[r²SCAN+rVV10] cadmium manganese indium selenide (CdMnIn4Se8) (P-4): energy above the hull (EAH) = 2 meV atom⁻¹, atomisation energy per atom = 3.38 eV per atom, mass density = 5.31 g/cm3
[r2SCAN] Na3Sc3IrO8 (R-3m): energy above the hull (EAH) = 45 meV atom⁻¹, atomisation energy per atom = 5.65 eV per atom, mass density = 4.74 g/cm3, heat of formation with spin-orbit effects included = -2.649 eV per atom, spin-orbit-corrected cohesive energy E_coh = 5.61 eV per atom
[r²SCAN+U] CeTaV2O6 (R3): energy above the hull (EAH) = 61 meV atom⁻¹, mass density = 6.94 g/cm3
[r²SCAN+U] nickel tungsten oxide (NiWO4) (P2/c): energy above the hull (EAH) = 0.0 meV atom⁻¹, mass density = 7.91 g/cm3
[r²SCAN+rVV10] K2AcNpSe4 (P2/m): energy above the hull (EAH) = 9 meV atom⁻¹, atomisation energy per atom = 4.62 eV per atom, mass density = 5.54 g/cm3, heat of formation with spin-orbit effects included = -1.914 eV per atom
[r²SCAN+rVV10] CsLaMgSe3 (Cmcm): energy above the hull (EAH) = 24 meV atom⁻¹, atomisation energy per atom = 4.35 eV per atom, mass density = 4.39 g/cm3
[r2SCAN] CaYCuTe2S (Cmcm): energy above the hull (EAH) = 67 meV atom⁻¹, atomisation energy per atom = 4.43 eV per atom, mass density = 5.26 g/cm3, heat of formation with spin-orbit effects included = -1.492 eV per atom
[r²SCAN+rVV10] Os2OF8 (C2/m): energy above the hull (EAH) = 49 meV atom⁻¹, atomisation energy per atom = 4.28 eV per atom, mass density = 5.70 g/cm3, heat of formation with spin-orbit effects included = -1.822 eV per atom